| compound | space group | method | result |
|---|---|---|---|
| HgCdSBr | Cmmm | revTPSS | unit cell volume (Z = 8) 876.8 Å³ |
| KCoI3 | P63/mmc | r²SCAN+U+rVV10 | unit cell volume 359.7 Å³; number of atoms in the cell 10 |